Simulation summary

formula  theory  electron effective mass [m_e]
TlSe-type TlInS2  r2SCAN+rVV10  0.41